DFT results

tetragonal InCd2AgS4 (I-42m) | r2SCAN | calculated band gap: 1.10 eV
tetragonal CuSrS2 (P4/nmm) | r2SCAN | electrons per atom (filled shells, Cu 3d): 9.6 | band centre from the Fermi level (filled shells, Cu 3d): -2.81 eV | electrons per atom (filled shells, S 3p): 5.1 | band centre from the Fermi level (filled shells, S 3p): -2.82 eV
ZrNiH3 (Cmcm) | r2SCAN+SOC (remark: The undoped crystal's own electrons and holes change the coefficient by 10 μV/K or more up to 10²¹ per cm³ at 300 K, up to 10²¹ at 600 K and up to 10²¹ at 900 K, and the second set's often at heavier doping and lower temperature too. Those values hang on the overlap, and on giving electrons and holes the same relaxation time. r2SCAN can close a real gap) | undoped conductivity over relaxation time (a, 300 K): 390 ×10¹⁸ per Ω m s | undoped conductivity over relaxation time (a, 600 K): 390 ×10¹⁸ per Ω m s | undoped conductivity over relaxation time (a, 900 K): 390 ×10¹⁸ per Ω m s | undoped conductivity over relaxation time (b, 300 K): 240 ×10¹⁸ per Ω m s | undoped conductivity over relaxation time (b, 600 K): 250 ×10¹⁸ per Ω m s | undoped conductivity over relaxation time (b, 900 K): 250 ×10¹⁸ per Ω m s
Al (110)/Na2Se (110) interface, lattice match 3 | r2SCAN+rVV10 with HSE06 band edges (remark: this method failed a lab check: a barrier's change between two metals on one substrate) | electron barrier: 0.173 eV | hole barrier: 2.77 eV